formula & space group & theory & result \\
\hline
PtNi3Sc2Si4 & No. 115 & r2SCAN & volume scaling exponent of the magnetic moment 2.27 \\
AuNi3O & No. 221 & r2SCAN & volume scaling exponent of the magnetic moment 3.84; bulk modulus of elasticity 147 GPa \\
Ru5MnSc4 & No. 123 & r2SCAN & volume scaling exponent of the magnetic moment 0.98; bulk modulus of elasticity 157 GPa \\
CuCoY2 & No. 38 & r2SCAN & volume scaling exponent of the magnetic moment 1.60; bulk modulus of elasticity 66.2 GPa \\
AlMn6ScGe5 & No. 187 & r2SCAN & volume scaling exponent of the magnetic moment 1.34; bulk modulus of elasticity 98.7 GPa \\
ZnNiZr2 & No. 123 & r2SCAN & volume scaling exponent of the magnetic moment 3.17; bulk modulus of elasticity 121 GPa \\
Mn7Co & Im-3m & r2SCAN & volume scaling exponent of the magnetic moment 0.66; bulk modulus of elasticity 89.4 GPa \\
MnZn3Te4 & No. 215 & r2SCAN+rVV10 & volume scaling exponent of the magnetic moment 0.09; bulk modulus of elasticity 49.2 GPa \\
BiCo6Y12 & No. 204 & r2SCAN & volume scaling exponent of the magnetic moment 2.87; bulk modulus of elasticity 54.4 GPa \\
RhCrAs2 & No. 31 & r2SCAN & volume scaling exponent of the magnetic moment 1.08; bulk modulus of elasticity 130 GPa \\
Al2PtPdTi2 & No. 187 & r2SCAN & volume scaling exponent of the magnetic moment 2.70; bulk modulus of elasticity 154 GPa \\
SnPtTa6 & No. 200 & r2SCAN & volume scaling exponent of the magnetic moment -1.47; bulk modulus of elasticity 212 GPa \\
Zr2Mn2Ge2C & I4/mmm & r2SCAN & volume scaling exponent of the magnetic moment 1.32; bulk modulus of elasticity 116 GPa \\
AuIr5Sc6 & No. 65 & r2SCAN & volume scaling exponent of the magnetic moment 3.92; bulk modulus of elasticity 166 GPa \\
CoFe3 & No. 12 & r2SCAN & volume scaling exponent of the magnetic moment 0.43 \\
Nb2FeB2 & P4/mbm & r2SCAN & volume scaling exponent of the magnetic moment 1.32; bulk modulus of elasticity 246 GPa \\
CeMgPt & P-62m & r2SCAN & volume scaling exponent of the magnetic moment 0.78; bulk modulus of elasticity 73.2 GPa \\
Pd2Ni3Ti4 & No. 12 & r2SCAN & volume scaling exponent of the magnetic moment 0.68; bulk modulus of elasticity 169 GPa \\
FeZr2Si2 & No. 12 & r2SCAN & volume scaling exponent of the magnetic moment 2.40; bulk modulus of elasticity 146 GPa \\
Nb2ScO6 & No. 14 & r2SCAN & volume scaling exponent of the magnetic moment 1.13; bulk modulus of elasticity 205 GPa \\
Ti5Cu2Ga5 & C2/m & r2SCAN & volume scaling exponent of the magnetic moment 3.10; bulk modulus of elasticity 124 GPa \\
Ga5Rh6Mn & No. 65 & r2SCAN & volume scaling exponent of the magnetic moment 0.19; bulk modulus of elasticity 208 GPa \\
Fe2TaTi & No. 123 & r2SCAN & volume scaling exponent of the magnetic moment 4.68; bulk modulus of elasticity 155 GPa \\
Co3Ca3N5 & No. 2 & r2SCAN & volume scaling exponent of the magnetic moment 1.23; bulk modulus of elasticity 115 GPa \\